First-principles data

spin-polarised G₀W₀@HSE06 (with PBEsol+U's spin-orbit coupling added) gives B1 MnO a splitting between majority- and minority-spin CBMs (HSE06-based G0W0, SOC included) of 0.00 eV, an E_g (HSE06+G0W0+SOC) of 3.71 eV and an onset of unoccupied d states measured from E_C (G0W0+SOC, HSE06 starting point) of 2.02 eV.